Calculated properties

| Formula | Symmetry | Functional | Mean separation ⟨d⟩ between antimony and its 7 closest neighbors [Å] | Mean separation ⟨d⟩ between bismuth and its 7 closest neighbors [Å] |
|---|---|---|---|---|
| Mg₃BiSb | C2/m, #12 | DFT (PBEsol) | 2.975 | 2.995 |